Computed values

Crystal; Symmetry; System; Functional; Remark; Result; measured
alpha-Bi2Se3; -; sulfur incorporated on the selenium sublattice (6-fold site), 1 in 21; AK13; -; "computed maximum gap around the Fermi energy 1.238 eV; computed ε(lowest unoccupied) − ε(highest occupied) 1.238 eV"; undoped Bi2Se3 (tetradymite, R-3m): band gap 0.27 eV (298 K)
TbH2Br; R-3m; electrons; DFT-HSE06; -; "thermopower at 900 K for a doping level of 1e+18 cm⁻³ -790 μV K⁻¹; thermopower at 900 K for a doping level of 1e+19 cm⁻³ -592 μV K⁻¹; thermopower at 900 K for a doping level of 1e+20 cm⁻³ -394 μV K⁻¹; thermopower at 900 K for a doping level of 1e+21 cm⁻³ -204 μV K⁻¹"; -
Ca2MgC3P2; #164; -; DFT-r2SCAN; -; bulk modulus B0 72 GPa; -
zinc-blende GeSi; -; -; an independent-particle absorption spectrum (r2SCAN, shifted to G0W0's gap); by direct transitions alone, 1.39 eV above the indirect gap; optical absorption edge taken at α = 1 μm⁻¹ 2.65 eV; -
a-Si0.52Y0.28B0.2O0.738N0.681; -; -; r2SCAN+rVV10; a learned potential made the glass; "speed of sound (longitudinal) 6.66 km/s; shear wave velocity 3.60 km/s"; -
ScRuCu2; #123; -; DFT-r2SCAN; -; "spectral position of the reflectivity minimum 400 nm; reflectivity at the dip 57 %"; -
ZB GaAs; -; complex of silicon incorporated on the gallium sublattice and tin incorporated on the gallium sublattice; DFT-HSE06; at or just beyond a band edge in HSE06; "trap level Et − Ev (1+/2+) 1.44 eV; trap depth Ec − Et (1+/2+) -0.09 eV"; -
Ag2B; #194; -; DFT-r2SCAN; -; volume 14 Å³ per atom; -
NbWAl6; #123; -; DFT-r2SCAN; -; volume 15 Å³ per atom; -
PdSc2O4; #130; -; DFT-r2SCAN; -; "mass density 5.33 g/cm³; energy relative to competing phases 105 meV atom⁻¹; energy of cohesion 6.18 eV atom⁻¹"; -
InO(OH); #31; -; DFT-r2SCAN; -; "mass density 6.12 g/cm³; energy relative to competing phases -3 meV atom⁻¹; energy of cohesion 4.18 eV atom⁻¹"; density 6.25 g/cm³ (X-ray density)
SrCu2GeSe4; #40; -; DFT-r2SCAN; -; specific heat capacity at constant volume cV (T = 298 K) 0.316 J g⁻¹ K⁻¹; -